DFT results

Cd<sub>2</sub>OTe in #122 | HSE06 + SOC | σ<sub>aa</sub>/τ at zero doping and T = 300 K 0.00088 ×10¹⁸ per Ω m s | σ<sub>aa</sub>/τ at zero doping and T = 600 K 0.13 ×10¹⁸ per Ω m s | σ<sub>aa</sub>/τ at zero doping and T = 900 K 0.82 ×10¹⁸ per Ω m s | σ<sub>c</sub>/τ (undoped, 300 K) 0.0013 ×10¹⁸ per Ω m s | σ<sub>c</sub>/τ (undoped, 600 K) 0.18 ×10¹⁸ per Ω m s | σ<sub>c</sub>/τ (undoped, 900 K) 1.1 ×10¹⁸ per Ω m s